When RbGeBr3 in Pna21 is calculated with r2SCAN and r2SCAN+rVV10, the static k value is 9.2.
When Cu2Al in P21/m is calculated with PET-OMAD-S (machine-learned potential), the heat of formation is -0.18 eV/atom. In experiments on Cu2Al (phase not stated), the formation enthalpy is -0.239 eV/atom (298 K).
We ran DFT-r2SCAN on inverse Heusler Fe2CoGa and found that its heat of formation is -0.12 eV/atom.
We ran DFT-r2SCAN on V2MnGe in Ama2 and found that its single-crystal elastic constant C11 is 285 GPa, its single-crystal elastic constant C12 is 53.1 GPa, its single-crystal elastic constant C13 is 53.9 GPa, its single-crystal elastic constant C22 is 277 GPa, its single-crystal elastic constant C23 is 92.8 GPa and its single-crystal elastic constant C33 is 280 GPa.
We ran r2SCAN+rVV10 on amorphous As33Se53S14 (remark: a learned potential made the glass) and found that its optical relative permittivity ε_opt is 7.73 and its ε_s is 11.0.
When K3YAc2S6 in C2/m is calculated with r2SCAN + spin-orbit coupling, the spin splitting ΔE_VB is 0.00 meV, the linear spin-splitting coefficient for holes is 0.00 eV Å, the spin-orbit-induced spin splitting in the conduction band is 0.00 meV and the CB spin-splitting coefficient α is 0.00 eV Å.
When K2Mg2S3 in C2/c is calculated with r2SCAN+rVV10, the energy above the hull (EAH) is 5 meV atom⁻¹, the E_coh is 3.67 eV/atom and the mass density is 2.10 g/cc.
When a strontium-on-indium antisite in Sr2In2O5 in C2/m (in the growth that favours it most) is calculated with r2SCAN with HSE06 band edges (remark: further charges may be stable), the defect formation energy E^f for a mid-gap Fermi level is 0.76 eV.
When SmCu2O4 in C2/c is calculated with DFT-HSE06 (remark: 4f moments left out), the maximum absolute local magnetic moment on Cu (atomic-sphere integration) is 0.70 μB.
We ran DFT-r2SCAN on Sr3Au4Sn2 in C2/m and found that its ε_2 at 0.5 eV excluding the intraband (Drude) term is 49, its ε_2 at 0.75 eV excluding the intraband (Drude) term is 34, its ε_2 at 1 eV excluding the intraband (Drude) term is 25, its ε_2 at 1.25 eV excluding the intraband (Drude) term is 19, its ε_2 at 1.5 eV excluding the intraband (Drude) term is 19 and its ε_2 at 2 eV excluding the intraband (Drude) term is 15.
We ran DFT-r2SCAN on Ca3MnN4 in Pnma and found that its average Bader charge of Ca is 1.47 e, its average Bader charge of Mn is 1.52 e and its average Bader charge of N is -1.48 e.
When PdAl3 in P21/m is calculated with DFT-r2SCAN, the absorption cross section per unit volume of a small sphere in water from 400 to 700 nm is 10 μm²/μm³ and the absorption cross section per unit volume of a small sphere in water from 700 to 1350 nm is 3.1 μm²/μm³.
When TaTe2(20-1) on SnS2(0001) is calculated with r2SCAN+rVV10 with HSE06 band edges (remark: this method failed a lab check: a barrier's change between two metals on one substrate), the n-type SBH is 0.251 eV and the p-type SBH is 2.03 eV.
When the SrGaGe(10-14) surface in P63/mmc is calculated with DFT-r2SCAN, the surface formation energy is 0.59 J m⁻².
When YAl2S3 in P-3m1 is calculated with PET-OMat-S (machine-learned potential) (remark: without LO-TO splitting), the highest optical phonon frequency at Γ is 325 cm-1.
When YMg3Cu2 in P63/mmc is calculated with DFT-r2SCAN, the Y 4d projected DOS at the Fermi level (states/eV per Y atom) is 1.66 and the Cu 3d projected DOS at the Fermi level (states/eV per Cu atom) is 0.10.